Compound; Symmetry; System; Theory; Result
zircon-type ScAsO4; I4_1/amd; at 300 K; r2SCAN meta-GGA; "phonon thermal conductivity 9.8 W/(m·K); kL (no isotope scattering) 9.8 W/(m·K); lattice thermal conductivity at a crystallite size of 100 nm 7.2 W/(m·K); thermal diffusivity of the lattice 3.8 mm²/s; constant-volume volumetric heat capacity ρc_v 2.59 MJ/(m³ K); heat-capacity-weighted anharmonic phonon linewidth as a percentage of frequency 1.7"
Sr4SnN4 (-113); P-1; -; r2SCAN meta-GGA; surface energy 0.79 J m⁻²
RaWO4; I4_1/a; -; HSE06 hybrid DFT; "calculated smallest valence-to-conduction band separation at the same k-point 6.43 eV; calculated band gap including spin-orbit coupling 6.36 eV; calculated spin-orbit-corrected direct band-gap energy 6.36 eV"
Ga3PAsSb; Cm; Bi_Sb (site 2 of 2), 25% Bi; HSE06 hybrid DFT; "calculated widest band gap in the vicinity of the Fermi level 0.284 eV; calculated HOMO-LUMO gap 0.284 eV"